Computed values

DFT (LDA) predicts that Au5 Ta1 [P4/mmm] has a unit cell volume of 99.52 Å³, a number of atoms in the cell of 6 and a volume per atom of 16.59 Å³.
DFT-PBEsol gives ordered Sn$_{0.25}$Si$_{0.375}$Ge$_{0.375}$ [Pm] a unit-cell volume (8 atoms) of 194.1 Å³.
DFT-r2SCAN predicts that Al2 Ni1 Pd2 Si1 [P2$_{1}$2$_{1}$2$_{1}$] has a unit cell volume (24 atoms) of 320.9 Å³ and a volume per atom of 13.37 Å³.
DFT-r2SCAN predicts that Br1 Cs4 N1 [P$\bar{4}$3m] has a volume of the conventional unit cell of 415.3 Å³, a number of formula units Z of 1 and a volume per atom of 69.21 Å³.
DFT-r2SCAN predicts that Ca1 Ru2 Sb2 [I4/mmm] has a cell volume of 217.1 Å³, a number of atoms in the cell of 10 and a volume per atom of 21.71 Å³.
rVV10 predicts that Ta1 Te2 [Fmm2] has a unit cell volume of 341.8 Å³ and a number of atoms in the cell of 12.
DFT-PBEsol gives Co4 Ni5 Pd1 [P4/m] a volume of the unit cell (10 atoms) of 109.7 Å³.
HISS predicts that TaNbBi2 [Pmm2] has a cell volume of 177.9 Å³ and a number of formula units Z of 2.
DFT-r2SCAN predicts that Co1 Cr1 Si1 [Pnma] has a unit-cell volume of 143.5 Å³, a number of formula units Z of 4 and a volume per atom of 11.96 Å³.
DFT (LDA) gives Cl8 Li6 V1 [Fm$\bar{3}$m] a unit cell volume (60 atoms) of 978.3 Å³.
DFT-PBEsol gives HfNi3Ge2 [P63/mmc] a cell volume (12 atoms) of 158.0 Å³.
r²SCAN+rVV10 predicts that B3 H8 Na1 [Pmmn] has a unit cell volume of 202.6 Å³ and a number of formula units Z of 2.
r²SCAN+rVV10 predicts that Mg1 O2 Sn1 [Ama2] has a unit cell volume (32 atoms) of 532.8 Å³.
DFT-r2SCAN predicts that Bi3 Nb1 O9 Ti1 [P2$_{1}$] has a cell volume V (28 atoms) of 373.5 Å³.
r²SCAN+rVV10 gives Cu1 P1 S3 [C2/m] a unit cell volume (20 atoms) of 377.6 Å³.
rev-vdW-DF2 predicts that Ga2 La1 Rh3 [P6/mmm] has a cell volume of 105.1 Å³, a number of atoms in the cell of 6 and a volume per atom of 17.51 Å³.
PET-OMat-S (machine-learned potential) gives Si4 Ti3 W1 [Pmm2] a unit cell volume of 119.1 Å³, a number of atoms in the cell of 8 and a volume per atom of 14.89 Å³.
DFT-PBE predicts that Co3NiSi8 [Pm-3m] has a unit cell volume of 154.9 Å³ and a number of formula units Z of 1.
r²SCAN+D3(BJ) predicts that Al1 Bi1 Ca2 O6 [I4/m] has a volume of the conventional unit cell (Z = 2) of 232.8 Å³.
optB86b-vdW gives Mn1 S2 [R$\bar{3}$m] a volume of the conventional unit cell (hexagonal axes, 9 atoms) of 160.0 Å³ and a volume per atom of 17.78 Å³.
r²SCAN+rVV10 gives ordered LiSr$_{0.5}$Ca$_{0.5}$Cl$_{3}$ [R3] a unit cell volume (hexagonal axes, 30 atoms) of 706.5 Å³ and a volume per atom of 23.55 Å³.
DFT-r2SCAN gives Au2 Gd1 Li1 [P6$_{3}$/mmc] a cell volume V (Z = 2) of 163.3 Å³.
r²SCAN+rVV10 gives Bi2PN [P21] a unit cell volume (Z = 4) of 392.3 Å³.
SCAN+rVV10 predicts that Au1 Hf1 In1 Zn1 [F$\bar{4}$3m] has a unit cell volume of 287.2 Å³ and a number of atoms in the cell of 16.